formula	symmetry	functional	remark	total magnetic moment [μB per formula unit]
olivine-type MnMgGeO₄	-	r2SCAN meta-GGA	-	0.00
InCu₂SbO₆	R3, #146	DFT (PBEsol)	another spin order may be lower	1.98
La₃SbN	Pm-3m, #221	r2SCAN+rVV10	-	0.00
vacancy-ordered double perovskite PdK₂Cl₆	-	r2SCAN+rVV10	-	0.00
CoUP₂	P4/nmm, #129	r2SCAN meta-GGA	-	2.46
tetragonal perovskite RuSrO₃	I4/mcm, #140	r2SCAN meta-GGA	-	2.01
Sr₃N	P6₃/mcm, #193	rev-vdW-DF2	-	0.00
Pb₂As₂O₇	Imma, #74	r2SCAN meta-GGA	-	0.00